Computed values

We ran HISS on orthorhombic InO7Pt2Y (Imma) and found that its conventional cell volume is 500.4 Å³ and its number of formula units Z is 4.
We ran GGA-PBEsol on Cs3TeO4F (P-43m) and found that its conventional cell volume (9 atoms) is 230.7 Å³ and its volume per atom is 25.63 Å³.